## VO2 (P4/ncc)
r2SCAN+U shifted to the HSE06 gap results
index of refraction at 589 nm for light polarized perpendicular to the c-axis: 2.67
RI at 589 nm (along c): 2.26
measured: VO2 (P21/c): refractive index = 2.51 (at 630 nm), refractive index = 2.76 (at 3400 nm)

## H8 Mg1 Sr3 (#186)
r2SCAN shifted to the HSE06 gap results
index of refraction at 589 nm for light polarized perpendicular to the c-axis: 2.04
RI at 589 nm (along c): 2.06

## CsMn(HSO₄)(SO₄)·2H₂O (#1)
r2SCAN+U shifted to the HSE06 gap results
principal index of refraction at λ = 589 nm with vibration direction 19° from c: 1.55
n (λ = 589 nm, E at 7° to a): 1.56
principal refractive index at 589 nm (30° from b): 1.58

## F4 I1 K1 (#140)
r2SCAN shifted to the HSE06 gap results
index of refraction at 589 nm for light polarized perpendicular to the c-axis: 1.58
RI at 589 nm (along c): 1.71

## Bi3 S6 Sc1 (#148)
r2SCAN+rVV10 shifted to the HSE06 gap results
index of refraction at 589 nm for light polarized perpendicular to the c-axis: 3.60
RI at 589 nm (along c): 3.34

## Cu3 Li1 O2 (#72)
r2SCAN shifted to the HSE06 gap results
refractive index along the a axis at 589 nm: 2.72
index of refraction for b-polarized light (589 nm): 2.89
RI at 589 nm (along c): 3.04

## Ce1 H4 Tc1 (#40)
r2SCAN shifted to the HSE06 gap results
refractive index along the a axis at 589 nm: 3.95
index of refraction for b-polarized light (589 nm): 3.34
RI at 589 nm (along c): 3.89

## Na2CdZn2O4 (C2/m)
r2SCAN shifted to the HSE06 gap results
n (λ = 589 nm, E at 13° to a): 1.89
index of refraction for b-polarized light (589 nm): 1.93
principal index of refraction at λ = 589 nm with vibration direction 49° from c: 2.03

## BaCaPdO3 (C2/m)
r2SCAN shifted to the HSE06 gap results
RI at 589 nm (along c): 2.15
refractive index along a* (λ = 589 nm): 2.39
index of refraction for b-polarized light (589 nm): 2.45

## Ge1 Li1 Pa1 S4 (#74)
r2SCAN shifted to the HSE06 gap results
refractive index along the a axis at 589 nm: 2.89
index of refraction for b-polarized light (589 nm): 2.97
RI at 589 nm (along c): 3.06

## O8 Pt1 Rb3 Tl3 (#166)
r2SCAN shifted to the HSE06 gap results
index of refraction at 589 nm for light polarized perpendicular to the c-axis: 2.44
RI at 589 nm (along c): 2.06

## K4 O5 Ru1 (#5)
r2SCAN shifted to the HSE06 gap results
index of refraction for b-polarized light (589 nm): 1.85
n (λ = 589 nm, E at 62° to a): 1.93
principal index of refraction at λ = 589 nm with vibration direction 21° from c: 2.14

## Gd1 Li1 Mn1 O3 (#63)
r2SCAN+U shifted to the HSE06 gap results
refractive index along the a axis at 589 nm: 2.08
index of refraction for b-polarized light (589 nm): 2.11
RI at 589 nm (along c): 2.11

## FrNa2F3 (I4/mmm)
r2SCAN shifted to the HSE06 gap results
index of refraction at 589 nm for light polarized perpendicular to the c-axis: 1.48
RI at 589 nm (along c): 1.49

## alpha1-Cr₂P₂O₇
r2SCAN+U shifted to the HSE06 gap results
principal index of refraction at λ = 589 nm with vibration direction 44° from c: 1.66
n (λ = 589 nm, E at 38° to a): 1.69
index of refraction for b-polarized light (589 nm): 1.72

## Y2SnI2 (R-3m)
r2SCAN+rVV10 shifted to the HSE06 gap results
index of refraction at 589 nm for light polarized perpendicular to the c-axis: 1.53
RI at 589 nm (along c): 3.38

## Ir1 O9 V3 (#15)
r2SCAN+U shifted to the HSE06 gap results
index of refraction for b-polarized light (589 nm): 3.11
principal index of refraction at λ = 589 nm with vibration direction 4° from c: 3.08
refractive index nearly perpendicular to (100) at a wavelength of 589 nm: 3.28

## TbCuS2 (P21/c)
r2SCAN shifted to the HSE06 gap results
refractive index along the a axis at 589 nm: 2.99
index of refraction for b-polarized light (589 nm): 3.14
n(589 nm, E ⊥ ab): 3.16

## Br4 I2 Os1 Tl2 (#12)
r2SCAN+rVV10 shifted to the HSE06 gap results
index of refraction for b-polarized light (589 nm): 2.73
n (λ = 589 nm, E at 34° to a): 2.99
principal index of refraction at λ = 589 nm with vibration direction 11° from c: 3.08

## Br1 Cl1 Cs6 O2 (#146)
r2SCAN+rVV10 shifted to the HSE06 gap results
index of refraction at 589 nm for light polarized perpendicular to the c-axis: 1.79
RI at 589 nm (along c): 1.78

## Sr3Hf2O7 (Ccce)
r2SCAN shifted to the HSE06 gap results
refractive index along the a axis at 589 nm: 1.95
index of refraction for b-polarized light (589 nm): 1.98
RI at 589 nm (along c): 1.95

## Ag1 S3 Sn1 Y1 (#62)
r2SCAN shifted to the HSE06 gap results
refractive index along the a axis at 589 nm: 3.41
index of refraction for b-polarized light (589 nm): 3.33
RI at 589 nm (along c): 2.98

## C₆H₁₆Cl₂P₂Sn (#2)
r2SCAN+rVV10 shifted to the HSE06 gap results
principal refractive index at 589 nm (46° from b): 1.88
n (λ = 589 nm, E at 42° to a): 1.90
principal index of refraction at λ = 589 nm with vibration direction 47° from c: 1.94

## Mn2SiO4 (Pnma)
r2SCAN+U shifted to the HSE06 gap results
refractive index along the a axis at 589 nm: 1.79
index of refraction for b-polarized light (589 nm): 1.81
RI at 589 nm (along c): 1.81
measured: refractive index = 1.786 (tephroite, at 589 nm)